Simulation summary

crystal; symmetry; functional; remark; result
KNbTeO6; Ima2; DFT-r2SCAN; -; "distance to the convex hull 0.0 meV/atom; E_coh 4.99 eV per atom; ρ 4.31 g/cm3; formation energy per atom including spin-orbit coupling -2.032 eV per atom"
CaMgNiF6; P-31c, no. 163; r2SCAN+U; -; "distance to the convex hull 20 meV/atom; ρ 3.48 g/cm3"
NiFe(PO4)2; P21/m; r2SCAN+U; -; "distance to the convex hull 81 meV/atom; ρ 3.84 g/cm3"
C18H13BrSe; P-1; r2SCAN+rVV10; -; "distance to the convex hull 177 meV/atom; E_coh 5.21 eV per atom; ρ 1.90 g/cm3"
RbCdAuSe2; Cmme, no. 67; r2SCAN+rVV10; -; "distance to the convex hull 0.0 meV/atom; E_coh 3.07 eV per atom; ρ 6.44 g/cm3; formation energy per atom including spin-orbit coupling -0.783 eV per atom"
Ba2GaHP4O14; P-1; DFT-r2SCAN; -; "distance to the convex hull 0.0 meV/atom; E_coh 5.44 eV per atom; ρ 4.14 g/cm3"
In2VF6; P2_1/c, no. 14; r2SCAN+U; -; "distance to the convex hull 95 meV/atom; ρ 4.26 g/cm3"
C10H16Cu2I2NP; P-1, no. 2; r2SCAN+rVV10; -; "distance to the convex hull 106 meV/atom; E_coh 4.32 eV per atom; ρ 2.55 g/cm3; formation energy per atom including spin-orbit coupling -0.132 eV per atom"
Rb4Ac3PuTe8; R-3m, no. 166; r2SCAN+rVV10; -; "distance to the convex hull 6 meV/atom; E_coh 4.09 eV per atom; ρ 5.67 g/cm3; formation energy per atom including spin-orbit coupling -1.667 eV per atom"
C26H36Br2N4O6; P-1, no. 2; r2SCAN+rVV10; -; "distance to the convex hull 165 meV/atom; E_coh 4.65 eV per atom; ρ 1.65 g/cm3"
ZnMo2O4; P1, no. 1; r2SCAN+U; -; "distance to the convex hull 75 meV/atom; ρ 6.42 g/cm3"
NaCaLuH6; P-6, no. 174; DFT-r2SCAN; -; "distance to the convex hull 0.0 meV/atom; E_coh 3.00 eV per atom; ρ 4.19 g/cm3"
AgNiRhF6; P42nm; r2SCAN+U; -; "distance to the convex hull 82 meV/atom; ρ 5.39 g/cm3"
C4H5LiO2; C2/c; r2SCAN+rVV10; -; "distance to the convex hull 129 meV/atom; E_coh 4.78 eV per atom; ρ 1.40 g/cm3"
Rb5AgBi2; R-3m; r2SCAN+rVV10; -; "distance to the convex hull 0.0 meV/atom; E_coh 1.99 eV per atom; ρ 4.68 g/cm3; formation energy per atom including spin-orbit coupling -0.430 eV per atom"
KRaTaS4; P21/m; r2SCAN+rVV10; -; "distance to the convex hull 19 meV/atom; E_coh 4.98 eV per atom; ρ 4.48 g/cm3; formation energy per atom including spin-orbit coupling -1.662 eV per atom"
C4H4CdN4O6; P2_1/c, no. 14; r2SCAN+rVV10; -; "distance to the convex hull 601 meV/atom; E_coh 4.38 eV per atom; ρ 2.56 g/cm3"
NaHoP4O12; P2_1/c, no. 14; DFT-r2SCAN; 4f levels left out; "distance to the convex hull 0.0 meV/atom; ρ 3.73 g/cm3"
Na3GdAt6; C2; r2SCAN+rVV10; -; "distance to the convex hull 11 meV/atom; ρ 6.10 g/cm3; formation energy per atom including spin-orbit coupling -1.143 eV per atom"
Cs2Zn3SiAs4; C222, no. 21; r2SCAN+rVV10; -; "distance to the convex hull 0.0 meV/atom; E_coh 2.84 eV per atom; ρ 5.21 g/cm3"
CeY2S5; Cmcm; r2SCAN+rVV10; -; "distance to the convex hull 114 meV/atom; E_coh 5.73 eV per atom; ρ 3.47 g/cm3"
LiLa(CN2)2; P21/m; DFT-r2SCAN; -; "distance to the convex hull 0.0 meV/atom; E_coh 5.86 eV per atom; ρ 3.67 g/cm3"
Ba2YbSbO6; Fm-3m; DFT-r2SCAN; -; "distance to the convex hull 0.0 meV/atom; E_coh 5.42 eV per atom; ρ 7.51 g/cm3; formation energy per atom including spin-orbit coupling -2.859 eV per atom"
C6H18Cl2N18O4Zn; P3; r2SCAN+rVV10; -; "distance to the convex hull 434 meV/atom; E_coh 3.96 eV per atom; ρ 2.01 g/cm3"
Li2DyZrF8; I-4, no. 82; DFT-r2SCAN; 4f levels left out; "distance to the convex hull 45 meV/atom; ρ 5.02 g/cm3; total magnetic moment μ_tot excluding 4f electrons 1 μB per formula unit"
(O2)PbF5; P-1, no. 2; r2SCAN+rVV10; -; "distance to the convex hull 6 meV/atom; E_coh 3.00 eV per atom; ρ 4.61 g/cm3; formation energy per atom including spin-orbit coupling -1.313 eV per atom"
C16H12N2O2; P21/c; r2SCAN+rVV10; -; "distance to the convex hull 205 meV/atom; E_coh 5.32 eV per atom; ρ 1.54 g/cm3"
Lu2CrH6; Fm-3m; DFT-r2SCAN; -; "distance to the convex hull 69 meV/atom; E_coh 3.45 eV per atom; ρ 8.65 g/cm3"
NaCdAuTe2; Pccm, no. 49; r2SCAN+rVV10; -; "distance to the convex hull 42 meV/atom; E_coh 2.78 eV per atom; ρ 6.58 g/cm3; formation energy per atom including spin-orbit coupling -0.508 eV per atom"
Ba2Nb2O7; Cmc21; DFT-r2SCAN; -; "distance to the convex hull 10 meV/atom; E_coh 6.52 eV per atom; ρ 5.76 g/cm3"
Na2Ce2TiSiO6(CO3)2; P-1; r2SCAN+U; -; "distance to the convex hull 0.0 meV/atom; ρ 4.23 g/cm3"
Sr3GaHO4; I4/mcm, no. 140; DFT-r2SCAN; -; "distance to the convex hull 0.0 meV/atom; E_coh 4.87 eV per atom; ρ 5.09 g/cm3"